First-principles data

SevenNet-l3i5 (machine-learned potential) gives hexagonal Ti3Ir2NiAl3 (space group P-62m, #189) (remark: without LO-TO splitting) a highest optical phonon frequency at Γ of 361 cm-1.
a fit to the RPA's screening (on r²SCAN's bands) gives Sr2CaUO6 (space group P21/c) a screening wavenumber of 1.40 Å⁻¹.
HSE06 hybrid DFT predicts that tetragonal Sr2CuAg (space group P4/mmm, #123) has a formation enthalpy of -0.1 eV per atom.
r2SCAN meta-GGA predicts that TiMnSi (space group Pnma) has a logarithmic volume derivative of the magnetic moment of 1.52 and a B of 129 GPa.
r²SCAN+rVV10 gives monoclinic La4Bi2N2S (space group C2/m, #12) a calculated VBM–CBM gap of 0.0 eV.
r2SCAN meta-GGA gives Ca2Bi10O17 (space group P1) a powder SHG coefficient of 2.45 pm/V, a maximum SHG coefficient d for parallel pump and harmonic polarizations of 4.93 pm/V and a Miller's delta of 0.029 pm/V.
r²SCAN+rVV10 with HSE06 band edges predicts that BaWO4(101) (scheelite type) covered by Rh(111) has a barrier height Φ_Bn of 2.37 eV.
r2SCAN meta-GGA gives cubic Ca2MgIn (space group Fm-3m, #225) a free-carrier plasma energy without interband screening of 4.63 eV, a lowest plasmon energy of 10.13 eV, a negative of the ratio of the real to the imaginary part of the permittivity at 633 nm of 0.08, a solar absorptance α_s (opaque) of 37 %, a light transmittance τ_v of a 10 nm layer of 24 % and a ⟨ε_2^inter⟩ (800–2500 nm) of 28.
r²SCAN+rVV10 predicts that orthorhombic C2H3ClCuN (space group Pnma, #62) has an energy above the ground-state hull of 254 meV per atom, an atomisation energy per atom of 4.27 eV per atom and a density ρ of 2.41 g cm⁻³.
r2SCAN meta-GGA predicts that PbHfSi2O7 (space group C2) has a formation enthalpy of -2.9 eV per atom.
r2SCAN meta-GGA predicts that matlockite-type barium chloride fluoride (space group P4/nmm, #129) has a bulk modulus K of 47 GPa. As measured, BaClF (P4/nmm) has a bulk modulus of 62 GPa.
r2SCAN meta-GGA gives rhombohedral Au2SbTe (space group R-3m, #166) an abs. cross section per particle volume (small sphere in water, 400–700 nm) of 12 μm²/μm³ and an abs. cross section per particle volume (small sphere in water, 700–1350 nm) of 2.0 μm²/μm³.